Simulation summary

At the r2SCAN level, LaMgPdSn₂ in I4̄m2, #119 shows a L* value of 75, a redness (a*) of 0.00, a CIELAB b* (+ yellow, − blue) of -1 and a CIE 1976 a,b chroma of 1.

At the r2SCAN level, Ni₃Sb in Pm3̄m, #221 shows a L* value of 80, a redness (a*) of 1, a CIELAB b* (+ yellow, − blue) of 12 and a CIE 1976 a,b chroma of 12.